First-principles data

| crystal | space group | method | result |
|---|---|---|---|
| Li3MgNiO2F3 | P4/nmm | r2SCAN meta-GGA | unit cell volume (Z = 2) 171.8 Å³ |
| Zr2TeS3 | C2/m | r²SCAN+rVV10 | unit cell volume (24 atoms) 612.0 Å³ |